{"formula": "rhodium(III) sulfate", "sg": "#148", "xc": "r2SCAN with the gap of HSE06, with independent particles", "optical constant k of the film at 193 nm": 0.94, "film RI at 193 nm": 1.70}
{"formula": "Ag₂SbSe₂S", "sg": "#36", "xc": "r2SCAN+rVV10", "unscreened Drude plasma frequency ħω_p [eV]": 1.87, "minimum unscreened plasma energy over polarizations [eV]": 1.74, "energy of the lowest plasmon mode [eV]": 14.94, "solar-weighted absorptance of an optically thick sample [%]": 68, "luminous transmittance of a 10 nm thick film [%]": 66, "width of the hyperbolic frequency range [eV]": 0.00}
{"formula": "potassium perchlorate", "sg": "#62", "xc": "HSE06", "calculated VBM–CBM gap [eV]": 8.01, "lab value": "band gap 6.0 eV (approximate value)"}
{"formula": "rock-salt thallium(I) bromide", "xc": "r2SCAN+rVV10", "energy above the ground-state hull [meV atom⁻¹]": 34, "atomisation energy per atom [eV atom⁻¹]": 2.84, "volumetric mass density [g/cm3]": 6.56, "formation energy E_f calculated with spin–orbit coupling (SOC) [eV atom⁻¹]": -0.836, "lab value": "TlBr (Pm-3m): cohesive energy 2.4 eV per atom, density 7.57 g/cm³ (single crystal, 293 K), formation enthalpy -41.2 kcal/mol (298 K)"}
{"formula": "HgNa₂K₂As₂", "sg": "#166", "xc": "r2SCAN+rVV10", "absolute value of eQV_zz/h at the sodium nucleus [MHz]": 3.72, "highest Na NQR frequency [MHz]": 1.86, "arsenic electric field gradient (V_zz) [×10²¹ V/m²]": 14.5, "η of the EFG at As": 0.00, "absolute value of eQV_zz/h at the arsenic nucleus [MHz]": 109, "highest As NQR frequency [MHz]": 54.4}
{"formula": "PbAgSm", "sg": "#186", "xc": "r2SCAN", "CIELAB lightness L*": 78, "colour parameter a*": 0.00, "yellowness (b*)": 5, "C* value in CIELAB color space": 5}
{"formula": "SrSbAs", "sg": "#156", "xc": "r2SCAN", "remark": "doubtful", "Fermi velocity averaged over the Fermi surface [10⁵ m/s]": 6.490, "c-axis unscreened plasma energy [eV]": 0.964, "ρ_0λ along c [10⁻¹⁶ Ω m²]": 293.5}
{"formula": "W₂O₅I₂", "sg": "#15", "xc": "G0W0 from r2SCAN, before the exciton", "calculated G₀W₀ quasiparticle gap (excitonic effects neglected) [eV]": 0.95}
{"formula": "C₂H₆CoO₆", "sg": "#14", "xc": "r2SCAN+U+rVV10", "O 2p orbital occupancy per atom": 4.9, "occupied O 2p band center relative to the valence band maximum [eV]": -4.11}
{"formula": "InTl₃Na₄O₈", "sg": "#166", "xc": "r2SCAN", "average QTAIM atomic volume of Na [Å3]": 8.1, "average QTAIM atomic volume of Tl [Å3]": 15.7, "average QTAIM atomic volume of In [Å3]": 12.1, "average QTAIM atomic volume of O [Å3]": 14.9}
{"formula": "NpLa₃Rb₃O₈", "sg": "#166", "xc": "r2SCAN", "N_v at room temperature [cm⁻³]": 1.5e+21, "separation of the two highest valence bands in the VBM spin channel [eV]": 0.00, "energy offset to the valence-band maximum of the other spin channel [eV]": 2.46}
{"formula": "La₄P₂Se", "sg": "#166", "xc": "r2SCAN+rVV10", "volumetric mass density [g/cm3]": 5.44}
{"formula": "ZrMnBa₂Se₅", "sg": "#36", "xc": "r2SCAN+rVV10", "c-axis hole mass m_h,c [m_e]": 2.4, "hole effective mass along b [m_e]": 3.3, "a-axis hole mass m_h,a [m_e]": 13}
{"formula": "Zr₃Sc₂N₄", "sg": "#164", "xc": "r2SCAN", "remark": "the magnetic order is undecided", "net spin moment [Bohr magnetons per atom]": 0.05}
{"formula": "ScBiK₂Se₄", "sg": "#10", "xc": "r2SCAN shifted to the HSE06 gap+SOC", "calculated onset energy in excess of the band gap E_g [eV]": 0.14, "photon energy at which the direct absorption coefficient reaches 10 μm⁻¹ [eV]": 2.50, "optical absorption coefficient for vertical transitions at a wavelength of 589 nm [per μm]": 1.0, "theoretical maximum power conversion efficiency of a 0.5 μm thick solar cell from direct absorption [%]": 19.0}
{"formula": "Cs₅AuO₅C", "sg": "#25", "xc": "r2SCAN+rVV10", "calculated minimum direct energy gap [eV]": 1.23, "calculated fundamental gap including spin–orbit effects [eV]": 1.11}